DFT results

crystal	symmetry	method	wavelength (dip in reflectance) [nm]	reflectance (dip in reflectance) [%]
Mn₂PrSi₂	I4/mmm	r2SCAN meta-GGA	410	43